r2SCAN run on AuSnNb2S4 (P-3m1, No. 164), Mössbauer signal from 119Sn nuclei finished: δIS (Sn, rel. to CaSnO3 or SnO2) = 3.08 mm/s, tin quadrupole splitting Δ = -1.18 mm/s, electric field gradient Vzz at Sn = 14.2 ×10²¹ V/m², Sn-site field-gradient asymmetry parameter = 0.00
r2SCAN run on Sc3PtSi3 (C2/m, No. 12) finished: unscreened Drude plasma energy = 2.60 eV, lowest unscreened intraband plasma energy over electric-field directions = 2.33 eV, lowest plasmon frequency = 16.60 eV, solar absorptance of an opaque sample = 49 %, luminous transmittance of a 10 nm thick film = 29 %, energy width ΔE of the hyperbolic window = 0.00 eV
HSE06 run on Ni3InSi2 (P6/mmm, No. 191) finished: average DOS within approximately ±0.2 eV of the Fermi level = 0.202 states/eV per atom
r2SCAN+rVV10 shifted to the HSE06 gap run on ordered WTe0.5SeS0.5 (P3m1, No. 156) finished: n⊥c (λ = 589 nm) = 4.62, refractive index along the c axis at 589 nm = 3.53
HSE06 run on K2CuU3S8 (R3m) finished: calculated energy gap = 0.26 eV
r2SCAN+rVV10 run on ordered RbCaSb0.5P0.5 (P4mm, No. 99) finished: per-atom electron population of the occupied Rb(4p) states = 6.0, centre of gravity of the occupied Rb 4p states with respect to the top of the valence band = -11.63 eV, per-atom electron population of the occupied Sb(5s) states = 1.8, centre of gravity of the occupied Sb 5s states with respect to the top of the valence band = -7.41 eV, per-atom electron population of the occupied Sb(5p) states = 4.9, centre of gravity of the occupied Sb 5p states with respect to the top of the valence band = -0.46 eV
r2SCAN+rVV10 run on PtSnS3 (Pnma) finished: Pt 5d partial density of states at the Fermi level per eV per Pt atom = 0.075, Sn 5s partial density of states at the Fermi level per eV per Sn atom = 0.030, Sn 5p partial density of states at the Fermi level per eV per Sn atom = 0.029, S 3p partial density of states at the Fermi level per eV per S atom = 0.054
HSE06 run on W2TiSi2C5 (R3m), Ge substituting for Si (site 2 of 2), 1 in 8 (remark: doubtful: the cell isn't fully relaxed) finished: substitution energy E_sub = 1.21 eV
r2SCAN run on Zr2RuRh (P4/mmm, No. 123) finished: interband contribution to ε2 at 0.5 eV = 63, interband contribution to ε2 at 0.75 eV = 30, interband contribution to ε2 at 1 eV = 23, interband contribution to ε2 at 1.25 eV = 18, interband contribution to ε2 at 1.5 eV = 18, interband contribution to ε2 at 2 eV = 15
r2SCAN+rVV10 run on GaN(0001)B (P6_3mc)/ZrS2(0001) (P-3m1) interface, coincidence cell 2 finished: work of separation = 0.717 J/m², d_min (film–substrate) = 2.29 Å, potential step due to the interface dipole = -0.154 eV
r2SCAN with HSE06 band edges run on magnesium germanium phosphide (I-42d, No. 122), Ge_{Mg} finished: unpaired electron count at charge +2 = 0.00, unpaired electron count at charge +1 = 1, unpaired electron count at charge 0 = 0.00
r2SCAN run on Mn4Ni15Pd (P4/mmm) finished: ΔEf = -0.15 eV/atom
r2SCAN run on BaPd2Zn9 (I41/amd) finished: magnitude of e²qQ/h at the Pd site = 78.8 MHz, highest Pd NQR frequency = 22.9 MHz
r2SCAN+rVV10 run on CaPa2Se6 (C2/m, No. 12) finished: electron density-of-states effective mass = 12 m₀, NC (300 K) = 1e+21 cm⁻³, energy distance from the lowest conduction band to the next = 0.00 eV, hole eff. mass = 1.3 m₀, hole DOS mass mdh = 2.4 m₀, valence band effective density of states Nv at 300 K = 9.3e+19 cm⁻³
r2SCAN+rVV10 run on Cs2RbPb2Cl7 (I4/mmm, No. 139) finished: energy above the ground-state hull = 49 meV per atom, cohesive energy of the solid = 3.35 eV/atom, density = 3.83 g/cc, spin-orbit-corrected formation energy per atom = -1.815 eV/atom
r2SCAN+SOC run on SnV4Te8 (F-43m, No. 216) finished: V orbital moment for magnetization along [1 −1 1] = -0.025 μB